Simulation summary

According to DFT (r2SCAN), TcPt8Ga7Sn8 in F-43m (spin-paired calculation) has a density of 10.80 g/cc, a cohesive energy of 4.53 eV atom⁻¹ and a density of states at the Fermi level of 0.315 per eV per atom. According to DFT (r2SCAN), Rh2Se3 in Pbcn has a density of 8.02 g/cc, a formation energy ΔE_cp relative to the most competing phases of -11 meV per atom, a cohesive energy of 4.20 eV atom⁻¹ and a density of states at the Fermi level of 0.06 per eV per atom. At the DFT (r2SCAN) level, CsLiMg3(BF4)8 in P-1 shows a density of 2.13 g/cc, a formation energy ΔE_cp relative to the most competing phases of 2 meV per atom and a cohesive energy of 5.16 eV atom⁻¹. According to r2SCAN+rVV10, Ti2WIn in P4/mmm has a density of 9.50 g/cc, a formation energy ΔE_cp relative to the most competing phases of -35 meV per atom, a cohesive energy of 5.44 eV atom⁻¹ and a density of states at the Fermi level of 0.59 per eV per atom.